DFT results

LiCoGe in Pnma by DFT-r2SCAN → crystallographic density Dx 5.59 g/cm³, energy of cohesion 3.56 eV/atom, electronic density of states at the Fermi level N(EF) 0.43 per eV per atom
Cs2GeI2Cl4 in I4/mmm by r2SCAN+rVV10 → crystallographic density Dx 4.12 g/cm³, energy relative to competing phases 29 meV atom⁻¹, energy of cohesion 2.99 eV/atom
delta-tantalum nitride by DFT-HSE06 → crystallographic density Dx 15.40 g/cm³ [measured: density = 15.6 g/cm³ (δ, fcc)]
TaNbTe2I2 in Cm by r2SCAN+rVV10 → crystallographic density Dx 7.46 g/cm³, energy relative to competing phases 22 meV atom⁻¹, energy of cohesion 4.38 eV/atom, electronic density of states at the Fermi level N(EF) 0.28 per eV per atom
K2CuO2 in Ibam by DFT-r2SCAN → crystallographic density Dx 3.47 g/cm³, energy relative to competing phases 135 meV atom⁻¹, energy of cohesion 3.33 eV/atom
CdFeS2 in I-42d by DFT-r2SCAN → crystallographic density Dx 4.35 g/cm³, energy relative to competing phases 51 meV atom⁻¹, energy of cohesion 3.54 eV/atom
RbCo2TeO6 in C2 by r2SCAN+rVV10 → crystallographic density Dx 4.67 g/cm³, energy of cohesion 4.44 eV/atom
TiMoC in R3m by DFT-r2SCAN → crystallographic density Dx 6.798 g/cm³, avg. NN distance rNN 2.103 Å, a 3.037 Å, lattice constant c 14.30 Å, mean distance d_avg of the 3 nearest atoms from the Mo site 2.102 Å
Nb2RuIr in I4/mmm by DFT-PBE → crystallographic density Dx 12.40 g/cm³, energy of cohesion 7.35 eV/atom, electronic density of states at the Fermi level N(EF) 1.05 per eV per atom
MnThN2 in P4/mmm by DFT-r2SCAN → crystallographic density Dx 10.02 g/cm³, energy relative to competing phases -64 meV atom⁻¹, energy of cohesion 6.11 eV/atom, electronic density of states at the Fermi level N(EF) 0.07 per eV per atom
LaPd2H2 in P6/mmm by DFT-r2SCAN → crystallographic density Dx 8.36 g/cm³, energy relative to competing phases 61 meV atom⁻¹, electronic density of states at the Fermi level N(EF) 0.27 per eV per atom
MgRuSn4 in I4/mcm by rev-vdW-DF2 → crystallographic density Dx 7.60 g/cm³, electronic density of states at the Fermi level N(EF) 0.244 per eV per atom
TaNiSi in Pnma by DFT-PBE → crystallographic density Dx 10.94 g/cm³, energy relative to competing phases -96 meV atom⁻¹, energy of cohesion 6.51 eV/atom, electronic density of states at the Fermi level N(EF) 0.58 per eV per atom
orthorhombic CsAgCl2 by DFT-PBE → crystallographic density Dx 4.10 g/cm³, energy relative to competing phases 9 meV atom⁻¹, energy of cohesion 2.78 eV/atom
KCo4Be2As2 in P4/mmm by DFT-r2SCAN → crystallographic density Dx 5.57 g/cm³, energy relative to competing phases 103 meV atom⁻¹, energy of cohesion 3.87 eV/atom, electronic density of states at the Fermi level N(EF) 0.51 per eV per atom
Li2CdPb in F-43m by DFT-r2SCAN → crystallographic density Dx 6.69 g/cm³, energy of cohesion 2.06 eV/atom, electronic density of states at the Fermi level N(EF) 0.11 per eV per atom